DFT results

- RhK2F6 (space group P-3m1, #164): r²SCAN mean Rh spin moment together with the spin it induces in its surroundings 1 μ_B
- EuSrGe2N4 (space group I-4, #82): r²SCAN+U mean Eu spin moment together with the spin it induces in its surroundings 6.99 μ_B
- MnTiMoO6 (space group P42nm): r²SCAN mean Mn spin moment together with the spin it induces in its surroundings 4.21 μ_B, mean Mo spin moment together with the spin it induces in its surroundings 0.77 μ_B
- VAsO4 (space group P2_1/c, #14): r²SCAN mean V spin moment together with the spin it induces in its surroundings 2 μ_B
- BiCr2TiO8 (space group Cmmm): r²SCAN mean Cr spin moment together with the spin it induces in its surroundings 2.5 μ_B
- C2H6MnO6S (space group Fddd, #70): r²SCAN+U+rVV10 mean Mn spin moment together with the spin it induces in its surroundings 5 μ_B
- MoAgSr2O6 (space group P2_1/c, #14): r²SCAN mean Ag spin moment together with the spin it induces in its surroundings 1 μ_B
- GaNiFrF6 (space group Imma, #74): r²SCAN+U mean Ni spin moment together with the spin it induces in its surroundings 2 μ_B
- Pd2Co2O7 (space group Fd-3m, #227): r²SCAN mean Co spin moment together with the spin it induces in its surroundings 1.99 μ_B
- Fe2FrF6 (space group I4_1/amd, #141): r²SCAN mean Fe spin moment together with the spin it induces in its surroundings 4.43 μ_B